ordered K0.75Na0.25Cl [Pm-3m, cubic]; LAK (remark: doubtful: it includes the strain energy of another functional's geometry); ΔE_mix vs. Fm-3m NaCl and Fm-3m KCl: 39.35 meV atom⁻¹